ordered Sr₀.₅Ca₀.₅Al (space group Amm2) / r²SCAN / ρ × λ (worst axis) 30.9 ×10⁻¹⁶ Ω m²
Ca₁₁Au₄Sn₉ (space group Cmmm) / r²SCAN / ρ × λ (worst axis) 74.0 ×10⁻¹⁶ Ω m²
In (space group Fmmm) / r²SCAN / ρ × λ (worst axis) 8.51 ×10⁻¹⁶ Ω m²
Ti₈Sb (space group I4/mmm) / r²SCAN / ρ × λ (worst axis) 16.5 ×10⁻¹⁶ Ω m²
BaAg₆Au₆ (space group Immm) / r²SCAN / ρ × λ (worst axis) 19.6 ×10⁻¹⁶ Ω m²
ScZr₂InC (space group P4/mmm) / r²SCAN / ρ × λ (worst axis) 18.5 ×10⁻¹⁶ Ω m²
Sr₂Ga₃Si (space group P-6m2) / r²SCAN / ρ × λ (worst axis) 92.5 ×10⁻¹⁶ Ω m²
Y₆SbP₂Te₃ (space group C2/m) / r2SCAN+rVV10 / ρ × λ (worst axis) 61.3 ×10⁻¹⁶ Ω m²
TbTiSi (space group P4/nmm) / r²SCAN / ρ × λ (worst axis) 729 ×10⁻¹⁶ Ω m² / spin polarization of the current 10 %
Ca₈Ir₂Ag (space group Cm) / r²SCAN / ρ × λ (worst axis) 45.3 ×10⁻¹⁶ Ω m²
SrCa₅Zn₆ (space group Cmmm) / r²SCAN / ρ × λ (worst axis) 15.5 ×10⁻¹⁶ Ω m²
MgPd₈In₂ (space group C2/m) / r²SCAN / ρ × λ (worst axis) 17.4 ×10⁻¹⁶ Ω m²
HfRh₅Zn₄ (space group P4/mmm) / r²SCAN / ρ × λ (worst axis) 14.8 ×10⁻¹⁶ Ω m²
Y₈CuAl₃ (space group P6₃mc) / r²SCAN / ρ × λ (worst axis) 44.4 ×10⁻¹⁶ Ω m²
Co2SnP (space group Pmmn) / r²SCAN / ρ × λ (worst axis) 24.4 ×10⁻¹⁶ Ω m²
Cu₅Ge₂S₇ (space group C2) / r²SCAN / ρ × λ (worst axis) 52.3 ×10⁻¹⁶ Ω m²